Calculated properties

Crystal; Space group; Method; Refractive index at long wavelengths; Electronic permittivity; Refractive index at 589 nm; Birefringence at long wavelengths; Birefringence at 589 nm; Abbe number
SrCa(CO₃)₂; Pmc2₁, #26; r²SCAN shifted to the HSE06 gap; 1.64; 2.69; 1.65; 0.120; 0.127; 68